Simulation summary

Within HSE06, antisite Mg on the Ti sublattice (Mg_{Ti}) in Mg6TiO8 (Fm-3m) (remark: further charges may be stable) is found to have a (2-/-) level relative to the valence band maximum of 1.56 eV and a (2-/-) level's depth below the conduction band minimum of 3.91 eV.